First-principles data

Compound  Symmetry  Functional  Calculated minimum vertical gap between the valence and conduction bands [eV]
Mg2InSbO6  R3, #146  HSE  4.17